Calculated properties

| Crystal | Space group | Case | Method | Remark | Result | expt. |
|---|---|---|---|---|---|---|
| lithium peroxide (Li₂O₂) | P6̄2m, hexagonal | hole trapped by its own lattice distortion | r2SCAN | - | self-trapping energy 0.84 eV; level position above the VBM 2.63 eV; strain energy of the distorted lattice 1.79 eV; migration barrier 0.42 eV | - |
| SrRh₂SnSb | P4/nmm, tetragonal | - | r2SCAN | - | unscreened plasma energy of the conduction electrons 3.89 eV; lowest of the three principal unscreened plasma energies 2.73 eV; lowest plasmon energy 13.92 eV; −Re(ε)/Im(ε) at a wavelength of 633 nm 0.46; solar absorptance of an opaque sample 41 %; daylight transmission at 10 nm thickness 38 % | - |
| Ru₂CuAl | P4/mmm, tetragonal | - | vdW-DF-C09 | - | elastic stiffness c13 195.1 GPa; elastic stiffness c33 307.4 GPa; elastic stiffness c44 177.4 GPa; VRH Poisson's ratio 0.292; longitudinal acoustic velocity (polycrystalline average) 6.394 km s⁻¹; vt (polycrystal) 3.466 km s⁻¹ | - |
| BaYPd₂Ga₂ | P3̄m1, trigonal | - | r2SCAN | - | atomic volume 23.5 A^3/atom | - |
| Mn₂Pd₅Pt₂ | P1̄, triclinic | - | r2SCAN | - | atomic volume 14.9 A^3/atom | - |
| CaGdCuTeSe₂ | Cmcm, orthorhombic | - | r2SCAN+rVV10 | - | net magnetic moment μ 0.00 μB/atom | - |
| Pd₂Co₃Ni₂ | R3m, rhombohedral | (112̄0) biaxial strain, ε = -3% | r2SCAN | - | computed band gap Eg 0.00 eV | - |
| PdIr₃O₈ | Cmmm, orthorhombic | - | r2SCAN | - | shear modulus 86 GPa; elastic modulus (E) 233 GPa | - |
| ordered ZnS₀.₅Se₀.₅ | P4̄m2, tetragonal | (001) biaxial strain, ε = +2.4% | Stillinger-Weber (force field) | - | elastic strain energy 7.679 meV/atom; mean in-plane stress (negative in compression) 2.378 GPa | - |
| TmRu3B2 | P6/mmm | (10-10) surface | RPBE | - | H adsorption energy (RPBE) -0.78 eV; *NH₂ adsorption energy ΔE from RPBE -1.03 eV; RPBE adsorption energy of H relative to that of NH₂ 0.25 eV | - |
| TiSn₇O₁₆ | Immm, orthorhombic | point defect Tiᵢ | HSE06 | further charges may be stable | (+/0) level relative to the valence band maximum 3.37 eV; (+/0) level's depth below the conduction band minimum 0.02 eV | - |
| Ag₄AuIn | C2/m, monoclinic | - | r2SCAN | - | unscreened plasma energy of the conduction electrons 8.16 eV; lowest of the three principal unscreened plasma energies 7.83 eV; −Re(ε)/Im(ε) at a wavelength of 633 nm 2.7; solar absorptance of an opaque sample 17 %; daylight transmission at 10 nm thickness 40 %; width of the photon-energy range with hyperbolic dispersion 0.00 eV | - |
| YCd₃ | Immm, orthorhombic | - | PBEsol | - | N(E) within ~0.4 eV of EF 0.331 states/eV per atom | - |
| Sc₈AsP₃Se₄ | R3̄m, rhombohedral | - | r2SCAN | - | atomic volume 19.9 A^3/atom | - |
| Ag₂CuAuSb₂ | P4̄m2, tetragonal | - | TPSS | doubtful: it includes the strain energy of another functional's geometry | mixing energy relative to AgCuSb and AgAuSb in the P4/nmm structure 7.608 meV/atom | - |
| (101̄2) Ca₃Mg₂Cu₂As₄ surface | P3̄m1, trigonal | terminated by a half layer of Ca over Cu | r2SCAN | - | direction-averaged surface stress (tensile positive) 0.2 N/m | - |
| KPI4 | C2 | - | HSE06 | - | computed minimum direct band gap 2.52 eV; computed electronic band gap Eg with SOC included 2.36 eV; computed minimum direct band gap with spin-orbit coupling 2.36 eV | - |
| Mn(O2)F4 | P-1 | - | HSE06 | - | computed band gap Eg 0.00 eV | - |
| FrYbSe₂ | R3̄m, rhombohedral | - | r2SCAN+rVV10 | - | maximum local spin magnetic moment μ_spin within a sphere 0.68 μ_B | - |
| Y₂Ni₂Al | Cmmm, orthorhombic | - | r2SCAN | - | ρλ along the worst axis 25.6 ×10⁻¹⁶ Ω m² | - |
| tetragonal TlSe | I4/mcm | - | r2SCAN+rVV10 | - | bandgap pressure coefficient αP -181 meV/GPa; computed band-gap deformation potential dE_g/d ln V 5.47 eV; computed slope of the minimum direct gap vs. ln(V/V0) 3.58 eV; bulk modulus 30.3 GPa | pressure slope of the gap = -200 meV/GPa (TlSe type, indirect, optical absorption under pressure), bulk modulus = 26.8 GPa (TlSe type (TlSe I), polycrystal, 298 K, high-pressure X-ray diffraction) |
| C₁₀H₁₆ClN₃O₃ | P1̄, triclinic | - | r2SCAN+rVV10 | - | electron DOS effective mass 12 mₑ; effective density of states in the conduction band at 300 K 1e+21 per cm³; splitting between the lowest and second-lowest conduction bands 0.10 eV; mh 4.4 mₑ; density of states effective mass of holes 4.3 mₑ; Nv at 300 K 2.2e+20 per cm³ | - |
| V₂O₃(SeO₃)₂ | P2₁/c, monoclinic | point defect Nb_{V}, Wyck. 4e, frac. coords [0.39, 0.13, 0.63] | r2SCAN+rVV10 with HSE06 band edges | - | unpaired-spin count for q = +3 1; unpaired-spin count for q = +2 0.00; unpaired-spin count for q = +1 1; unpaired-spin count for q = 0 0.00 | - |
| TmBi₂O₄Br | P4/mmm, tetragonal | calculated at 300 K | r2SCAN | - | v_median of heat carriers along the axis of smallest κ 1.2 km s⁻¹; median phonon lifetime (heat-carrying modes, minimum-κ direction) 35 ps | - |
| (1 0 1) Ba₂Mn₂OSe₂F₂ surface | I4/mmm, tetragonal | terminated by a half layer of MnO over Ba | r2SCAN | - | E_surf 0.70 J m-2 | - |
| Li₃Mn₂Cl₇ | Cmc2₁, orthorhombic | - | r2SCAN+U shifted to the HSE06 gap | - | refractive index in the long-wavelength limit 1.76; electronic dielectric constant 3.09; index of refraction at 589 nm 1.79; double refraction at long wavelengths 0.006; optical anisotropy Δn (589 nm) 0.007; reciprocal dispersive power 42 | - |
| La₂MnGaO₆ | P2₁/c, monoclinic | - | r2SCAN+U shifted to the HSE06 gap | - | computed E_onset − Eg 0.51 eV; threshold energy for direct absorption of 10 per micrometer 3.10 eV; direct optical absorption coefficient α at λ = 589 nm 0.00 per μm; photovoltaic efficiency limit of a 0.5 μm film from direct optical transitions 3.8 % | - |
| (101̄1) Mg₂NiCu₃ surface | R3̄m, rhombohedral | terminated by NiCu₂ over Mg | r2SCAN | - | WF 4.59 eV | - |
| LiRhP4O12 | C2/c | - | r2SCAN | - | cohesive energy of the solid 5.16 eV atom⁻¹; crystal density 3.40 g cm⁻³ | - |
| Y₂Cu₅Zn₁₂ | R3̄m, rhombohedral | - | r2SCAN | - | principal component of the electric field gradient at the yttrium site -0.27 ×10²¹ V/m²; yttrium electric field gradient (EFG) asymmetry parameter 0.00 | - |
| CaRh₂ | Fd3̄m, cubic | - | r2SCAN | - | bulk modulus B0 137 GPa | - |
| (3 1 0) Mo₂MnB₂ surface | P4/mbm, tetragonal | - | r2SCAN+rVV10 | - | E_surf 3.55 J m-2 | - |